DFT results

With HSE06, we obtain for Cu8SiS6 (Pmn21) a total magnetic moment of 0.00 μB per formula unit.
Calculations on CsCoBr3 (P63/mmc, hexagonal) with PBE yield a total magnetic moment of 3.0 μB per formula unit.
With PBEsol, we obtain for BaPd2Al5 (Immm, orthorhombic) a total magnetic moment of 0.00 μB per formula unit.
With r2SCAN+rVV10, we obtain for thallium oxychloride (P4/nmm, tetragonal) a total magnetic moment of 0.00 μB per formula unit.
Calculations on LaSb2 (I4/mmm) with PBE yield a total magnetic moment of 0.00 μB per formula unit.
With PBE, we obtain for Np2SnO2 (I4/mmm, tetragonal) a total magnetic moment of 7.08 μB per formula unit.
With r²SCAN, we obtain for Y5GaSe4 (I4/m, tetragonal) a total magnetic moment of 0.00 μB per formula unit.
With PBE, we obtain for CoAsP3 (C2/c, monoclinic) a total magnetic moment of 0.00 μB per formula unit.